IrCuGa4 [P4/mmm] / DFT (PBEsol) / unit-cell volume 98.10 Å³ / number of formula units Z 1 / volume per atom 16.35 Å³
rhombohedral barium yttrium bismuth oxide (Ba2YBiO6) [R-3, #148] / r2SCAN meta-GGA / unit-cell volume (hexagonal axes) 475.8 Å³ / number of formula units Z 3 / volume per atom 15.86 Å³